Calculated properties

r2SCAN+rVV10 predicts that BiCO3 [R-3m] has a me* of 0.42 mₑ.